First-principles data

LDA predicts that AlCuCo2 (P4/mmm) (remark: another spin order may be lower) has a net magnetic moment of 1.14 μB/formula unit.

r2SCAN+rVV10 predicts that MnLi4Te3 (P-3m1) has a net magnetic moment of 0.00 μB per formula unit.

B3PW91 predicts that TaNiBa4O8 (Cmmm) (remark: another spin order may be lower) has a magnetic moment per formula unit of 1.00 μB.

OFR2 gives MgCoNiIn (F-43m) (remark: other calculations of this phase find no net moment) a total moment μ_tot of 0.91 μB per formula unit.